When Au2Bi (space group I4/mmm) is calculated with r²SCAN, the ω_p is 6.81 eV, the root-mean-square Fermi velocity is 10.7 ×10⁵ m/s, the ρ_0λ product is 11.8 ×10⁻¹⁶ Ω m², the lowest Drude plasma frequency is 6.67 eV, the maximum Drude plasma frequency is 6.89 eV and the ρ × λ (best axis) is 11.5 ×10⁻¹⁶ Ω m².

When tetragonal RuRh4 (space group I4/m, #87) is calculated with r²SCAN, the ω_p is 8.18 eV, the root-mean-square Fermi velocity is 5.45 ×10⁵ m/s, the ρ_0λ product is 4.31 ×10⁻¹⁶ Ω m², the lowest Drude plasma frequency is 8.05 eV, the maximum Drude plasma frequency is 8.41 eV and the ρ × λ (best axis) is 4.15 ×10⁻¹⁶ Ω m².

When Y3RhCu2 (space group P-3m1) is calculated with r²SCAN, the ω_p is 5.08 eV, the root-mean-square Fermi velocity is 5.43 ×10⁵ m/s, the ρ_0λ product is 10.9 ×10⁻¹⁶ Ω m², the lowest Drude plasma frequency is 4.93 eV, the maximum Drude plasma frequency is 5.16 eV and the ρ × λ (best axis) is 10.7 ×10⁻¹⁶ Ω m².

When hexagonal Ca6RhGa2 (space group P-62m, #189) is calculated with r²SCAN, the ω_p is 2.44 eV, the root-mean-square Fermi velocity is 4.03 ×10⁵ m/s, the ρ_0λ product is 39.8 ×10⁻¹⁶ Ω m², the lowest Drude plasma frequency is 1.90 eV, the maximum Drude plasma frequency is 3.25 eV and the ρ × λ (best axis) is 27.0 ×10⁻¹⁶ Ω m².

We ran r²SCAN on rhombohedral Y2Co2Ni15 (space group R-3m, #166) and found that its ω_p is 3.12 eV, its root-mean-square Fermi velocity is 2.11 ×10⁵ m/s, its ρ_0λ product is 15.7 ×10⁻¹⁶ Ω m², its lowest Drude plasma frequency is 3.10 eV, its maximum Drude plasma frequency is 3.13 eV and its ρ × λ (best axis) is 15.4 ×10⁻¹⁶ Ω m².

When cubic Ba2NiPdZn6 (space group Fm-3m, #225) is calculated with r²SCAN, the ω_p is 2.80 eV, the root-mean-square Fermi velocity is 4.64 ×10⁵ m/s and the ρ_0λ product is 32.4 ×10⁻¹⁶ Ω m².

We ran r²SCAN on orthorhombic Ca3Ag2Au2 (space group Cmmm, #65) and found that its ω_p is 4.71 eV, its root-mean-square Fermi velocity is 6.67 ×10⁵ m/s, its ρ_0λ product is 16.9 ×10⁻¹⁶ Ω m², its lowest Drude plasma frequency is 4.42 eV, its maximum Drude plasma frequency is 5.22 eV and its ρ × λ (best axis) is 13.8 ×10⁻¹⁶ Ω m².

When SrPd5Si3 (space group Cmcm) is calculated with r²SCAN, the ω_p is 3.45 eV, the root-mean-square Fermi velocity is 4.76 ×10⁵ m/s, the ρ_0λ product is 20.7 ×10⁻¹⁶ Ω m², the lowest Drude plasma frequency is 3.03 eV, the maximum Drude plasma frequency is 3.99 eV and the ρ × λ (best axis) is 16.3 ×10⁻¹⁶ Ω m².

When orthorhombic LaCo3 (space group Pmmn, #59) is calculated with r²SCAN, the ω_p is 2.07 eV, the root-mean-square Fermi velocity is 2.34 ×10⁵ m/s, the ρ_0λ product is 31.4 ×10⁻¹⁶ Ω m², the lowest Drude plasma frequency is 1.20 eV, the maximum Drude plasma frequency is 2.66 eV and the ρ × λ (best axis) is 23.4 ×10⁻¹⁶ Ω m².

We ran r²SCAN on monoclinic ZrCu3Zn9 (space group C2/m, #12) and found that its ω_p is 4.98 eV, its root-mean-square Fermi velocity is 6.69 ×10⁵ m/s, its ρ_0λ product is 14.1 ×10⁻¹⁶ Ω m², its lowest Drude plasma frequency is 4.52 eV, its maximum Drude plasma frequency is 5.67 eV and its ρ × λ (best axis) is 11.8 ×10⁻¹⁶ Ω m².

When tetragonal TiNi9Ga2 (space group P4/mmm, #123) is calculated with r²SCAN, the ω_p is 2.80 eV, the root-mean-square Fermi velocity is 2.23 ×10⁵ m/s, the ρ_0λ product is 17.8 ×10⁻¹⁶ Ω m², the lowest Drude plasma frequency is 2.41 eV, the maximum Drude plasma frequency is 2.97 eV and the ρ × λ (best axis) is 15.8 ×10⁻¹⁶ Ω m².

We ran r²SCAN on tetragonal Hf4AlSi (space group I422, #97) and found that its ω_p is 3.25 eV, its root-mean-square Fermi velocity is 3.52 ×10⁵ m/s, its ρ_0λ product is 17.4 ×10⁻¹⁶ Ω m², its lowest Drude plasma frequency is 2.91 eV, its maximum Drude plasma frequency is 3.85 eV and its ρ × λ (best axis) is 12.3 ×10⁻¹⁶ Ω m².

When tetragonal V2Co2Pt (space group P4/mbm, #127) is calculated with r²SCAN, the ω_p is 2.32 eV, the root-mean-square Fermi velocity is 2.65 ×10⁵ m/s, the ρ_0λ product is 27.8 ×10⁻¹⁶ Ω m², the lowest Drude plasma frequency is 1.96 eV, the maximum Drude plasma frequency is 2.92 eV and the ρ × λ (best axis) is 18.1 ×10⁻¹⁶ Ω m².

We ran r²SCAN on orthorhombic Ca2Ag5Al5 (space group Pmmm, #47) and found that its ω_p is 4.76 eV, its root-mean-square Fermi velocity is 7.03 ×10⁵ m/s, its ρ_0λ product is 16.7 ×10⁻¹⁶ Ω m², its lowest Drude plasma frequency is 4.32 eV, its maximum Drude plasma frequency is 5.47 eV and its ρ × λ (best axis) is 13.4 ×10⁻¹⁶ Ω m².

We ran r²SCAN on orthorhombic Sc3GaS (space group Pnma, #62) and found that its ω_p is 2.18 eV, its root-mean-square Fermi velocity is 2.68 ×10⁵ m/s, its ρ_0λ product is 31.8 ×10⁻¹⁶ Ω m², its lowest Drude plasma frequency is 0.86 eV, its maximum Drude plasma frequency is 3.52 eV and its ρ × λ (best axis) is 13.0 ×10⁻¹⁶ Ω m².

When orthorhombic Pd5PtBi2 (space group Pbam, #55) is calculated with r²SCAN, the ω_p is 3.76 eV, the root-mean-square Fermi velocity is 3.05 ×10⁵ m/s, the ρ_0λ product is 13.2 ×10⁻¹⁶ Ω m², the lowest Drude plasma frequency is 3.72 eV, the maximum Drude plasma frequency is 3.82 eV and the ρ × λ (best axis) is 12.5 ×10⁻¹⁶ Ω m².